Computed values

When KCoMn2O6 [C2/m] is calculated with r2SCAN+U (remark: the magnetic order is undecided), the magnetic moment per formula unit is 6.0 μB.

We ran r2SCAN+U on CaCu₃Cr₂Sb₂O₁₂ [Pn3̄] and found that its magnetic moment per formula unit is 3.0 μB.

We ran HSE06 on Ag2CdGeSe4 [I-4] and found that its magnetic moment per formula unit is 0.00 μB.

When rock salt CdS is calculated with r2SCAN, the magnetic moment per formula unit is 0.00 μB.

When Ca₃Ga₂O₆ [P2₁/c] is calculated with HSE06, the magnetic moment per formula unit is 0.00 μB.

We ran r2SCAN+U on Ni₄FeO₅ [C2/m] and found that its magnetic moment per formula unit is 0.00 μB.

We ran r2SCAN on Cu6InB6Se6 [P-1] and found that its magnetic moment per formula unit is 0.00 μB.

When HfVSe₂Te₂ [P2/m] is calculated with rVV10 (remark: another spin order may be lower), the magnetic moment per formula unit is 1.26 μB.